Calculated properties

Task: estimate the r²SCAN result for tetragonal titanium ruthenium nickel silicide (Ti2RuNi2Si5) (P4/mmm, tetragonal).
Answer: V/N 13 A^3/atom

Q: What does r²SCAN+SOC give for tetragonal Bi1 In2 Pt4 Sb1 Ti4 (I-4, tetragonal)?
A: The V/N is 20 A^3/atom.

Task: estimate the r²SCAN+rVV10 with HSE06 band edges result for hexagonal BN(0001)/cubic InAs(110).
Answer: barrier height for holes going from BN to InAs -1.54 eV and barrier height for electrons going from InAs to BN 3.68 eV

Q: What does r²SCAN with HSE06 band edges give for a Si dopant on an Al site (SiAl) in tetragonal copper mercury aluminum sulfide (CuHg2AlS4) (I-4, tetragonal)?
A: The (0/+) level relative to the valence band maximum is 1.33 eV and the (0/+) level's depth below the conduction band minimum is 0.01 eV.

Task: estimate the r²SCAN result for tetragonal yttrium cobalt iridium silicide (YCoIrSi2) (I-4m2, tetragonal).
Answer: reflectivity (450 nm) 45 %, reflectivity (550 nm) 41 %, reflectivity (633 nm) 54 % and reflectivity (650 nm) 55 %

Task: estimate the r²SCAN+rVV10 result for monoclinic C15H17NO2S (P21, monoclinic).
Answer: computed minimum direct band gap 4.10 eV

Task: estimate the r²SCAN result for trigonal Ni-Au-In compound NiAuIn2 (P-3m1, trigonal).
Answer: total DOS at the Fermi energy calculated with SOC 0.40 per eV per atom

Task: estimate the r²SCAN+D3(BJ) result for P substituting for N in Ti3InN (Pm-3m) (1 in 8).
Answer: computed HOMO-LUMO gap 0.000 eV

Task: estimate the r²SCAN result for CsLiCdO2 (C2/m).
Answer: energy above the ground-state hull 1 meV/atom, cohesive energy of the solid 3.27 eV/atom and density ρ 5.41 g/cc

Task: estimate the r²SCAN result for trigonal Na4UO2(CO3)3.
Answer: energy above the ground-state hull 0.0 meV/atom, cohesive energy of the solid 5.52 eV/atom, density ρ 3.74 g/cc and E_form (SOC) -2.169 eV/atom
In experiments on Na4UO2(CO3)3 (čejkaite), the density is 3.766 g/cm³ (X-ray density).

Q: What does r²SCAN give for Mg3Au4Al2 (C2/m)?
A: The formation energy is -0.5 eV/atom.

Q: What does r²SCAN give for rhombohedral ordered Mg0.4Cd0.6S (R-3m, rhombohedral) (biaxial ε_∥ = +1%, (10-10) plane)?
A: The total (electronic + ionic) dielectric constant is 24.

Q: What does Meep, on r²SCAN give for tetragonal iron silicide (Fe8Si) (I4/mmm, tetragonal)?
A: The contrast of the reticle's dense line/space pattern is 95.6 % and the mask ΔBF between two pitches is 8.3 nm.

Q: What does r²SCAN + SOC give for triclinic Br8 Cs1 Ge2 Mn1 (P-1, triclinic)?
A: The magnetic anisotropy energy density is 0.15 MJ/m³, the E_MCA is 0.37 meV per magnetic atom and the total spin magnetisation (μ₀M_spin) is 0.12 T.

Q: What does r²SCAN give for tetragonal ordered Rb0.5Na0.5CuF4 (I-4, tetragonal)?
A: The formation energy is -2.1 eV/atom.

Task: estimate the r²SCAN result for ErCl3 (C2/m).
Answer: V/N 31 A^3/atom

Task: estimate the PBEsol result for orthorhombic chromium tungsten boride (CrWB8) (Pmmm, orthorhombic).
Answer: density of states within about 0.4 eV of the Fermi energy 0.126 states/eV per atom, largest normal-mode wavenumber at the simulation cell's Brillouin-zone center 985.6 cm⁻¹ and alloy formation enthalpy from the Pnnm parent compounds CrB4 and WB4 21.27 meV/atom

Q: What does r²SCAN with HSE06 band edges give for Sc on Sb's site in Sr2ScSbO6 (P21/c) (in the growth that favours it most) (remark: further charges may be stable)?
A: The E_f(q = -1, E_F = E_VBM) is 3.57 eV and the E_f(q = -2, E_F = E_VBM) is 4.82 eV.

Q: What does r²SCAN give for monoclinic Pd-Pt-Au compound Pd2Pt2Au3 (C2/m, monoclinic)?
A: The number of 4d electrons per palladium atom in filled states is 9.3, the normalized first moment of the occupied Pd 4d projected density of states about E_F is -2.35 eV, the number of 5d electrons per platinum atom in filled states is 9.0, the normalized first moment of the occupied Pt 5d projected density of states about E_F is -2.74 eV, the number of 5d electrons per gold atom in filled states is 9.7 and the normalized first moment of the occupied Au 5d projected density of states about E_F is -4.09 eV.

Q: What does r²SCAN+rVV10 give for tetragonal Br1 Cl5 Cs2 Pt1 (I4mm, tetragonal)?
A: The pressure coefficient of the band gap dE_g/dP is -129 meV/GPa, the computed volume deformation potential of the band gap a_V is 2.05 eV, the computed slope of the minimum direct gap vs. ln(V/V_0) is 2.05 eV and the hydrostatic bulk modulus is 15.9 GPa.

Task: estimate the r²SCAN result for orthorhombic Nb-Pt-Al compound Nb12PtAl3 (Pmmm, orthorhombic).
Answer: ε_2^inter(0.5 eV) 133, ε_2^inter(0.75 eV) 74, ε_2^inter(1 eV) 50, ε_2^inter(1.25 eV) 42, ε_2^inter(1.5 eV) 37 and ε_2^inter(2 eV) 30

Task: estimate the rev-vdW-DF2 result for LaAl2Ge2 (P-3m1).
Answer: lowest optical phonon frequency at Γ (imaginary shown as negative) 93.39 cm⁻¹

Task: estimate the r²SCAN+rVV10 result for hexagonal V2AlC(0001) on cubic PbS(100) (remark: this method failed a lab check: work of separation).
Answer: separation work 3.10 J m⁻²

Task: estimate the r²SCAN shifted to the HSE06 gap result for monoclinic rubidium lithium fluoride (RbLiF3) (P21/c, monoclinic).
Answer: refractive index at 589 nm at 50° to the c axis 1.40, refractive index n along [010] at λ = 589 nm 2.22 and refractive index for 589 nm light polarised at an angle of 20° to the a-axis 2.96

Q: What does r²SCAN+rVV10 give for monoclinic Ba1 Br8 Ca2 Ge1 (P2/m, monoclinic)?
A: The formation energy is -1.9 eV/atom.

Q: What does r²SCAN give for tetragonal Cu-Hf-Bi compound CuHf2Bi3 (P-4m2, tetragonal)?
A: The formation energy is -0.1 eV/atom.

Q: What does r²SCAN+rVV10 give for KLaTiS4 (P21/m)?
A: The conduction-band density-of-states effective mass is 3.4 m0, the N_c at 300 K is 1.6e+20 cm⁻³, the spacing of the two lowest CBs is 0.07 eV, the hole effective mass is 1.3 m0, the hole DOS mass m_dh is 2.8 m0 and the effective density of states at the valence band edge at 300 K is 1.2e+20 cm⁻³.

Q: What does PET-OMat-S (machine-learned potential) give for Nb6NiPt (Pm-3)?
A: The aggregate compressional wave velocity V_P is 5.451 km/s, the aggregate shear-wave velocity V_S is 2.867 km/s and the Debye temperature (elastic) is 370.6 K.

Task: estimate the PBEsol result for triclinic Ca2 Ge1 O10 Pb1 Zr2 (P1, triclinic).
Answer: Debye temperature (elastic) 425.9 K

Task: estimate the r²SCAN+rVV10 shifted to the HSE06 gap result for orthorhombic potassium copper thorium selenide (KCuThSe3) (Cmcm, orthorhombic).
Answer: zero-frequency electronic refractive index 2.44, ε_inf 5.97, refractive index at a wavelength of 589 nm 2.62, long-wavelength Δn 0.219, Δn(589 nm) 0.289 and photon energy hν at the 1 per micron onset of direct absorption 2.94 eV

Task: estimate the r²SCAN with HSE06 band edges result for a N dopant on a Se site (NSe) in bytízite (Cu3SbSe3) (4c site (0.01, 0.25, 0.36), most favorable growth conditions for this defect).
Answer: defect formation enthalpy with the Fermi energy at midgap 2.35 eV

Task: estimate the optB88-vdW result for YLuH4 (P4/nmm) (2 + 2 superlattice).
Answer: formation energy -0.8 eV/atom